DFT results

crystal	symmetry	theory	result
FeKB4O6F3	P21/c	r2SCAN+U	average volume of potassium atoms by Bader partitioning 19.7 Å^3; average volume of iron atoms by Bader partitioning 9.4 Å^3; average volume of boron atoms by Bader partitioning 1.2 Å^3; average volume of oxygen atoms by Bader partitioning 12.5 Å^3; average volume of fluorine atoms by Bader partitioning 14.5 Å^3
AlZn4Sc5	P4/mmm	r²SCAN	average volume of scandium atoms by Bader partitioning 12.4 Å^3; average volume of zinc atoms by Bader partitioning 24.5 Å^3; average volume of aluminum atoms by Bader partitioning 26.6 Å^3